Simulation summary

formula & space group & system & theory & remark & result \\
\hline
tetragonal Tl$_4$HgCl$_4$ & I4/m & - & r2SCAN+rVV10 shifted to the HSE06 gap & - & calculated E$_{onset}$ − E$_g$ 0.11 eV; direct absorption onset at α = 10 μm⁻¹ 3.25 eV; direct absorption coefficient at 589 nm 0.00 per μm; theoretical maximum power conversion efficiency of a 0.5 μm thick solar cell from direct absorption 7.5 % \\
monoclinic ordered MoSSe$_{0.5}$Te$_{0.5}$ & Cm & - & HSE06+D3(BJ) & without LO-TO splitting & ω$_{max}$(Γ) 460 cm-1 \\
triclinic CaHAt$_2$ & P-1 & - & r2SCAN+rVV10 & - & energy above the convex hull 22 meV/atom; density 5.42 g/cm3; formation energy per atom including spin-orbit coupling -1.053 eV atom⁻¹ \\
trigonal RbHgUCl$_6$ & P-31c & - & r2SCAN+rVV10 & - & m$_h$ (∥ ab) 7.8 m0; m$_h$* (∥ c) 1.8 m0 \\
orthorhombic lanthanum selenite & Pnma & T = 300 K & r²SCAN & - & phonon thermal conductivity (κ$_{ph}$) 1.0 W/mK; phonon thermal conductivity of the isotopically pure crystal 1.1 W/mK; lattice thermal conductivity at a grain size of 100 nm 0.95 W/mK; lattice thermal diffusivity α$_L$ 0.50 mm²/s; heat capacity at constant volume (C$_v$) 2.10 MJ/(m³ K); C$_v$-weighted anharmonic phonon linewidth as % of frequency 4.5 \\
triclinic ordered ZnGePSb$_{0.5}$As$_{0.5}$ & P1 & +2.4% biaxial strain in (001), no Poisson relaxation & MACE-MPA-0+D3(BJ) (machine-learned potential) & without LO-TO splitting & ω$_{max}$(Γ) 323 cm-1 \\
SmBS3 & Pna21 & - & r²SCAN & - & electronic part of the relative permittivity (ε$_{el}$) 6.22; vibrational part of the static dielectric constant 7.49; n 2.49; birefringence 0.097; optical reflectivity at photon energies below E$_g$ 0.183; electronic polarisability 15.1 Å³ per formula unit \\
tetragonal Y$_2$Pd$_3$ZnGa$_4$ & P-4m2 & - & r²SCAN & - & D(E$_F$) 0.55 per eV per atom \\
trigonal CsScSnI$_6$ & P312 & - & r2SCAN+rVV10 & - & I quadrupolar coupling magnitude 358 MHz; highest nuclear quadrupole resonance frequency of iodine 105 MHz \\
tetragonal ordered In$_{0.5}$Al$_{0.5}$P & I-42d & (101) surface, outermost layer a half-occupied layer of P, subsurface In, from the bulk band edges & HSE06 & - & surface IP 5.55 eV \\
monoclinic ordered SrSe$_{0.25}$S$_{0.75}$ & C2/m & T = 300 K & r2SCAN+rVV10 & - & phonon frequency below which 50% of the heat is carried 60 cm-1; phonon frequency below which 90% of the heat is carried 124 cm-1 \\
monoclinic Li$_3$Mg(CO$_3$)(PO$_4$) & P2$_1$ & - & r2SCAN shifted to the HSE06 gap & - & RI at 589 nm (along b) 1.52; refractive index (589 nm, 34° from c) 1.60; index of refraction at 589 nm along a principal axis tilted 35° from a 1.61 \\